1. InGaZnO4 (space group P2/m, no. 10), Al–Li complex (AlZn–LiZn), an ordered alloy: PBE0 binding energy (positive if they attract) (Al_Zn(+1) + Li_Zn(0) → Al_Zn–Li_Zn(+1)) 0.09 eV, binding energy (positive if they attract) (Al_Zn(+1) + Li_Zn(-1) → Al_Zn–Li_Zn(0)) 0.47 eV
2. ordered ZrTeS0.25Se0.75 (space group Cm, no. 8): rVV10 bulk modulus 30 GPa
3. Zr2Rh3Ge (space group P63/mmc): DFT (r2SCAN) electrons per atom (filled shells, Ge 4p) 2.9, band centre from the Fermi level (filled shells, Ge 4p) -4.09 eV
4. Cs3VCl6·4H2O (space group Immm, no. 71): r2SCAN+U nearest neighbours (O–H) 0.99 Å, nearest neighbours (V–O) 1.99 Å, nearest neighbours (H–Cl) 2.06 Å, nearest neighbours (V–Cl) 2.38 Å, nearest neighbours (Cs–Cl) 3.46 Å
5. Y6IrO12 (space group R-3): hybrid DFT (HSE06) theoretical least direct gap 2.21 eV
6. P63/mmc Ta2GaC(0001) on P42/mnm CoF2(101): r2SCAN+rVV10 (remark: this method failed a lab check: work of separation) work of separation 2.32 J/m²
7. amorphous Al2O3, P on Al's site, mean over sites: hybrid DFT (HSE06) (remark: this method failed its lab check; a learned potential made the glass) transition level above valence band (+2/+1) 4.05 eV, transition level below conduction band (+2/+1) 1.42 eV, transition level above valence band (+1/0) 2.28 eV, transition level below conduction band (+1/0) 3.19 eV, transition level above valence band (0/-1) 5.30 eV, transition level below conduction band (0/-1) 0.16 eV
8. CaEu2Cu2O6 (space group C2/c): r2SCAN+U sunlight absorbed by an opaque piece 85 %, daylight through a 10 nm film 90 %, width of hyperbolic range 0.00 eV, mean interband ε2 from 800 to 2500 nm 3.9
9. Sr2CaAu6 (space group P6/mmm): DFT (r2SCAN) plasma frequency 5.10 eV, rms Fermi velocity 8.98 ×10⁵ m/s, resistivity times mean free path 17.8 ×10⁻¹⁶ Ω m², lowest plasma frequency 4.04 eV, highest plasma frequency 5.56 eV, resistivity times mean free path along best axis 15.3 ×10⁻¹⁶ Ω m²
10. Ti3Fe2In (space group P4/mmm, no. 123): DFT (r2SCAN) (remark: metallic, and in good metals electrons carry most of the heat) bulk over shear modulus 2.03, longitudinal sound speed 5.31 km/s, transverse sound speed 2.90 km/s, mean sound speed 3.23 km/s, Debye temperature 386 K, minimum lattice thermal conductivity 1.0 W/(m K)
11. Cs4ZnSb2 (space group R-3m): r2SCAN+rVV10 field gradient Vzz (Zn) -14.3 ×10²¹ V/m², field gradient's asymmetry (Zn) 0.00, quadrupole coupling size (Zn) 42.0 MHz, highest NQR line (Zn) 12.6 MHz, field gradient Vzz (Sb) 10.3 ×10²¹ V/m², field gradient's asymmetry (Sb) 0.00
12. ZnCoF4 (space group P21/c, no. 14): r2SCAN+U net magnetic moment 0.00 μB per atom
13. Sr4BiO7 (space group P21, no. 4): DFT (r2SCAN) density 5.75 g/cm³, energy above competing phases 52 meV/atom, cohesive energy 4.78 eV/atom
14. FeAsO4 (space group Imma, no. 74): r2SCAN+U shear modulus 52.3 GPa, Young's modulus 132 GPa, Poisson ratio 0.27, density 4.04 g/cm³, hydrostatic bulk modulus 93.6 GPa, universal anisotropy index 0.31 [observed: FeAsO4 (monoclinic, P21/c): density = 4.32 g/cm³ (single crystal, specific gravity)]
15. MnAg3In2 (space group Pm, no. 6): DFT (PBEsol) bulk modulus 94 GPa
16. ordered Zr0.5Ti0.5V2Ge2 (space group P4/m, no. 83): LDA (VWN) density of states within about 0.4 eV of the Fermi level 0.673 states/eV per atom